formula	symmetry	case	method	remark	E_vac − E_F [eV]
NbRh	P4/mmm	(101) surface, 4.6 Å film	r²SCAN	doubtful: the cells may differ in a second way, such as a distortion that only some of them made, so their differences needn't come from the stated change	4.57
rock-salt SnSb	Fm-3m	(110) surface, ending in SnSb over SnSb	r2SCAN+rVV10	-	4.55
Tb2Ir2Hg	C2/c, #15	(11-1)-oriented surface	r²SCAN	-	3.58
ordered In0.6Al0.4P	C2/m, #12	(010)-oriented surface, 5.6 Å film	r²SCAN	-	4.64
dichromium carbide	Pbcn, #60	(023)-oriented surface, Cr2C-terminated, with Cr2C beneath	r²SCAN	-	3.99
NiPd3Si4	P2_1/m, #11	(100)-oriented surface, Si-terminated, with Si and Ni2Pd2 beneath	r²SCAN	-	4.91
CrNb4S4	I4/m, #87	(110)-oriented surface	r²SCAN	-	3.60
Sc4Ir2Cu	R-3m, #166	(01-12)-oriented surface, terminated by 2 Sc, with 2 Ir beneath	r²SCAN	-	2.87
L21 ScCu2Al	-	(331)-oriented surface	r²SCAN	-	3.61
Ca3Au2Ga4	C2/m	(100) surface, ending in Ca over Au	r²SCAN	-	2.27
HoScNi	Pnma	(010) surface, no spin	r²SCAN	-	3.25
SrZrP2	R-3m, #166	(0001)-oriented surface, terminated by a half-occupied layer of Sr, with P beneath	r²SCAN	-	1.72